DFT results

Task: estimate the r2SCAN result for La4CuGaP2F2 (#194).
Answer: unit cell volume (20 atoms) 458.2 Å³ and volume per atom 22.91 Å³

Q: What does r2SCAN give for NbRh2Au (#123)?
A: The unit cell volume (Z = 1) is 61.28 Å³.

Task: estimate the PBE result for HfSnO4 (#11).
Answer: volume of the conventional unit cell 143.7 Å³ and number of atoms in the cell 12

Q: What does MACE-MPA-0 (machine-learned potential) give for Ni3Te2 (P21/m)?
A: The cell volume V is 174.9 Å³ and the number of formula units Z is 2.

Q: What does r²SCAN+rVV10 give for La5Sb2 (C2/c)?
A: The unit cell volume (28 atoms) is 965.2 Å³ and the volume per atom is 34.47 Å³.

Task: estimate the r2SCAN result for Ti3Rh9Pt6H2 (#21).
Answer: unit-cell volume (Z = 2) 531.6 Å³

Q: What does r2SCAN give for Mg2As2O7 (#4)?
A: The unit-cell volume (22 atoms) is 261.1 Å³.

Task: estimate the MACE-MPA-0 (machine-learned potential) result for Cs2Na2HfTe4 (#21).
Answer: unit cell volume 802.2 Å³ and number of atoms in the cell 18

Task: estimate the LDA result for Mo4Ru3Al (#123).
Answer: unit cell volume (8 atoms) 114.4 Å³

Q: What does r2SCAN give for Sc4TiMnCu6 (#164)?
A: The volume of the unit cell (12 atoms) is 190.1 Å³.

Q: What does r²SCAN+rVV10 give for Zr2Ga2SiTe (Cmcm)?
A: The unit cell volume (Z = 4) is 468.0 Å³.

Q: What does r2SCAN give for NaMg2GaO4 (#121)?
A: The conventional cell volume (Z = 2) is 197.1 Å³ and the volume per atom is 12.32 Å³.

Q: What does r2SCAN give for La3FeSn (#221)?
A: The unit cell volume is 142.9 Å³ and the number of atoms in the cell is 5.

Task: estimate the r²SCANh result for α-MnMoO4.
Answer: unit cell volume 680.6 Å³ and number of formula units Z 8

Q: What does PBE give for SnSi3C4 (#160)?
A: The conventional cell volume (hexagonal axes) is 285.6 Å³, the number of formula units Z is 3 and the volume per atom is 11.90 Å³.

Q: What does PBE give for corundum-type Ti2O3?
A: The unit cell volume (hexagonal axes) is 316.8 Å³ and the number of formula units Z is 6.

Task: estimate the r2SCAN result for Sc5CoPt4 (#123).
Answer: unit cell volume (10 atoms) 173.4 Å³

Task: estimate the r2SCAN result for Ca2Cu17 (#166).
Answer: conventional cell volume (hexagonal axes) 770.6 Å³ and number of formula units Z 3

Q: What does HSE06 give for AgTlGeH6 (#149)?
A: The volume of the conventional unit cell (9 atoms) is 121.6 Å³ and the volume per atom is 13.51 Å³.

Task: estimate the rigid-ion Morse (force field) result for Mg5Zn2O7 (#166).
Answer: unit cell volume (hexagonal axes) 394.3 Å³ and number of formula units Z 3

Task: estimate the HISS result for NpNi2 (Fd-3m).
Answer: volume of the conventional unit cell (Z = 8) 369.0 Å³

Q: What does MACE-MPA-0+D3(BJ) (machine-learned potential) give for SrBiO3 (#146)?
A: The unit cell volume (hexagonal axes, 30 atoms) is 497.6 Å³.

Q: What does SevenNet-l3i5 (machine-learned potential) give for ordered Ga0.75Al0.25Sb (#38)?
A: The unit cell volume (16 atoms) is 475.4 Å³ and the volume per atom is 29.71 Å³.

Q: What does r²SCAN+rVV10 give for LaNi2Si2 (#129)?
A: The unit cell volume is 159.3 Å³ and the number of formula units Z is 2.